| crystal | symmetry | functional | remark | result |
|---|---|---|---|---|
| C2 O1 Y6 | No. 12 | r2SCAN+rVV10 | - | unit cell volume (18 atoms) 392.0 Å³; volume per atom 21.78 Å³ |
| Co2 Ga3 Rh1 Zr3 | No. 189 | PET-OMat-S (machine-learned potential) | - | unit cell volume (9 atoms) 145.3 Å³ |
| As2 Ba4 Bi2 In1 Tl3 | No. 8 | DFT-PBEsol | - | unit-cell volume (24 atoms) 854.3 Å³ |
| Ni1 Pt1 Y3 | No. 11 | DFT-r2SCAN | - | cell volume (Z = 2) 234.3 Å³ |
| Ag2SnSTe2 | P3m1 | DFT (LDA) | - | volume of the conventional unit cell (Z = 1) 137.4 Å³; volume per atom 22.90 Å³ |
| Ba1 Hf1 O6 Sn1 Sr1 | No. 216 | DFT-r2SCAN | - | conventional cell volume 560.0 Å³; number of formula units Z 4 |
| CuAlW2O8 | P-3m1 | DFT-HSE06 | - | cell volume V (12 atoms) 159.5 Å³ |
| Al2 Co6 Fe3 In1 | No. 71 | DFT-PBEsol | - | volume of the conventional unit cell (Z = 2) 280.3 Å³ |
| Cr1 F6 Fe1 | No. 148 | DFT-PBEsol | not the ground state | cell volume (hexagonal axes, Z = 3) 304.4 Å³; volume per atom 12.68 Å³ |
| AuCu3-type YIn3 | Pm-3m | DFT-r2SCAN | - | conventional cell volume (Z = 1) 98.39 Å³; volume per atom 24.60 Å³ |
| Ag1 Au1 La4 Mg6 | No. 42 | BEEF-vdW | - | unit cell volume (48 atoms) 1319 Å³; volume per atom 27.48 Å³ |
| Mg1 Pd7 Te2 | No. 139 | DFT-r2SCAN | - | volume of the conventional unit cell (20 atoms) 357.4 Å³ |
| Al1 Ga1 Y1 | No. 187 | DFT-PBEsol | doubtful: it relaxed to a cell whose proportions differ from the given one's by over 8% | cell volume (Z = 1) 59.71 Å³ |
| Bi1 Cl1 O2 Zn1 | No. 99 | r2SCAN+D4 | - | conventional cell volume (5 atoms) 88.50 Å³ |
| C1 Si3 | No. 63 | DFT-PBEsol | - | unit cell volume (Z = 4) 233.7 Å³ |
| Ta3Ru2W | P4/mmm | DFT-PBEsol | - | cell volume (6 atoms) 95.09 Å³ |